According to r2SCAN+rVV10 shifted to the HSE06 gap, Ca2GeSe3 [Immm] has a calculated absorption onset relative to the band gap of 0.08 eV, a direct absorption onset at α = 10 μm⁻¹ of 2.02 eV and a theoretical maximum power conversion efficiency of a 0.5 μm thick solar cell from direct absorption of 21.9 %.
According to r2SCAN, SrFeAsO [P4/nmm] has a magnetic moment of 0.1 μB per atom.
At the HSE06 level, a neutral As vacancy in Ag2SnAsSe4 [P1] (32-atom cell, from the pure elements) (remark: doubtful: it includes the strain energy of another functional's geometry) shows an E_form of -0.2 eV.
According to PBEsol, Rb5AuI4 [I4/mmm] (remark: without LO-TO splitting) has a highest-frequency Γ mode without LO–TO splitting of 90 cm^-1.
According to r2SCAN, RhSi2 [Cmce] has an absorption cross section per unit volume of a small sphere in water from 400 to 700 nm of 16 μm²/μm³ and an absorption cross section per unit volume of a small sphere in water from 700 to 1350 nm of 7.1 μm²/μm³.
At the r2SCAN+rVV10 level, Sn2TeSe3 [Pm] (at 300 K) shows a cutoff frequency for 50% of the phonon heat transport of 42 cm^-1 and a cutoff frequency for 90% of the phonon heat transport of 90 cm^-1.
At the a hydrogen-like model (on r2SCAN+rVV10's band mass) level, an interstitial Mg atom (Mg(i)) in SnGe3Te4 [R3m] (remark: a hydrogen-like estimate) shows a HSE06 defect acceptor level above the VBM of 0.00 eV and a deepest defect level from the nearest band edge (HSE06) of 0.00 eV.
At the r2SCAN level, La2CuAu3 [Pmm2] shows an elastic constant C44 of 11.1 GPa, an elastic constant C55 of 16.5 GPa and an elastic constant C66 of 21.2 GPa.
According to HSE06, a random mixed crystal of Ge(Se0.375S0.625)2 [I-42d] has a bandgap calculated with spin–orbit coupling (SOC) of 2.81 eV.
According to r2SCAN+U, Co4Nb2O9 [P-3c1] has a VB1–VB2 splitting in the spin channel of the VBM of 0.00 eV.
At the revPBE+D3 level, EuMg2Sb2 [P-3m1] shows a calculated VBM–CBM gap of 0.0 eV.
According to r2SCAN, Ba8Sr2In [P-1] has a minimum barium–indium bond distance d_min of 3.56 Å, a NN Ba–Ba separation of 3.92 Å and a minimum barium–strontium bond distance d_min of 4.27 Å.
According to r2SCAN, Ni12ZnGe3 [P4/mmm] has an average partial charge on nickel by Bader partitioning of -0.08 e, an average partial charge on zinc by Bader partitioning of 0.32 e and an average partial charge on germanium by Bader partitioning of 0.22 e.
At the r2SCAN level, K3AgO2 [Pnnm] shows an energy above the convex hull of 15 meV atom⁻¹, a cohesive energy of the solid of 2.91 eV/atom and a D_calc of 3.21 g/cc. Experimentally, K3AgO2 (P212121) has a density of 3.45 g/cm³ (single crystal).
According to PBEsol, YScGe2 [Amm2] has a frequency of the lowest Γ-point optical mode (negative values denote imaginary frequencies) of 112.0 cm^-1, an electron-phonon coupling constant λ of 0.267 and an electronic MFP λe (T = 300 K) of 7.765 nm.
According to r2SCAN, Ti4P3 [I-43d] has an elastic shear modulus of 82.5 GPa, a Young's modulus of elasticity of 211 GPa, a Poisson's ratio of 0.28, a D_calc of 4.64 g/cc, a bulk modulus (K) of 158 GPa and a universal anisotropy factor AU of 0.56. When it is measured, the density is 4.615 g/cm³ (X-ray).
At the HSE06 level, Li2Ti4O9 [P-3c1] shows a calculated Eg^dir of 4.73 eV.
At the HSE06 level, Ti5S2Se6Te2 [P3m1] ((0001)-plane biaxial strain: +2%, cell clamped out of plane) shows a mean density of states in a window of roughly ±0.4 eV centred on EF of 0.269 states/eV per atom.
At the PET-OMAD-S (machine-learned potential) level, Au3Pd2 [I4/mmm] (remark: without LO-TO splitting) shows a highest-frequency Γ mode without LO–TO splitting of 188 cm^-1.
According to rVV10, BaSr3Te2Br4 [Pm] has a calculated VBM–CBM gap of 2.5 eV.
At the r2SCAN level, BaSc2S4 [Cmcm] shows a vibrational contribution to the free energy at 50 K of 37 meV atom⁻¹, a vibrational contribution to the free energy at 100 K of 34 meV atom⁻¹, a vibrational contribution to the free energy at 200 K of 18 meV atom⁻¹, a vibrational contribution to the free energy at 298 K of -8 meV atom⁻¹, a vibrational contribution to the free energy at 600 K of -130 meV atom⁻¹ and a vibrational contribution to the free energy at 1000 K of -350 meV atom⁻¹.
At the r2SCAN level, LaPtAl2Si [I4mm] shows a mean atomic volume of 20 Å³ per atom.
According to HISS, In2BiSb [P-4m2] has a calculated VBM–CBM gap of 0.0 eV.
At the r2SCAN level, Al3SbO7 [R3m] shows a mean atomic volume of 11 Å³ per atom.
At the PET-OMAD-S (machine-learned potential) level, PtPd8 [I4/mmm] shows a mean atomic volume of 15 Å³ per atom.
According to r2SCAN+rVV10, Ba3MnThS6 [R-3c] has an absolute local spin moment on Mn including SOC of 4.34 μB.
According to PBEsol, a (001)-oriented Eu5Pd2 surface [C2/c] (7.6 Å thick film) has an average nearest-neighbor distance of 2.897 Å, a z_max − z_min of the slab's atomic positions of 6.371 Å and a minimum distance between any two atoms of 2.776 Å.
According to r2SCAN, Na3LiWO5 [P-1] has an E_coh with spin-orbit coupling of 4.89 eV/atom.
At the r2SCAN level, CaMg4Sn3 [P4/mmm] shows a Vzz(Ca) of 0.40 ×10²¹ V/m², an EFG asymmetry (Ca) of 0.00, an absolute value of the nuclear quadrupole coupling constant of calcium of 0.391 MHz, a Ca NQR frequency ν_NQR (highest line) of 0.084 MHz, a Vzz(Mg) of 0.11 ×10²¹ V/m² and an EFG asymmetry (Mg) of 0.32.
At the r2SCAN+rVV10 level, C4H8N10O2 [P-1] shows an elastic constant C45 of 17.1 GPa, an elastic constant C46 of -11.2 GPa and an elastic constant C56 of -16.4 GPa.
At the r2SCAN+rVV10 level, YPTeS3 [P-1] shows an energy above the convex hull of 104 meV atom⁻¹, a cohesive energy of the solid of 4.31 eV/atom, a D_calc of 3.56 g/cc and a formation energy per atom including spin-orbit coupling of -1.041 eV/atom.
At the r2SCAN level, Sr2MnPt4Sb3 [P-4m2] shows a formation energy of -0.9 eV/atom.